First-principles data

Crystal & Space group & Theory & Remark & Result \\
\hline
orthorhombic BaAl2Ge & Pnma & r²SCAN & - & ρ_calc 4.41 g/cm^3; formation energy with respect to competing phases -5 meV/atom; atomisation energy per atom 3.74 eV/atom; DOS at the Fermi level 0.10 per eV per atom \\
amorphous As33Se43S24 & - & r²SCAN+rVV10 & a learned potential made the glass & density d 3.90 g/cm^3 \\
GaBr2Cl & P1 & r²SCAN+D3(BJ) & - & ρ_calc 4.186 g/cm^3; mean nearest-neighbour (NN) spacing 2.453 Å; cell parameter a 6.230 Å; b-axis lattice constant 6.296 Å; lattice constant c 7.149 Å; average distance from the Ga site to its 6 nearest neighbors 2.482 Å \\
hexagonal HfPd2Zn & P63/mmc & r²SCAN & - & ρ_calc 11.35 g/cm^3; mean nearest-neighbour (NN) spacing 2.633 Å; cell parameter a 4.259 Å; lattice constant c 8.509 Å; average distance from the Zn site to its 6 nearest neighbors 2.571 Å \\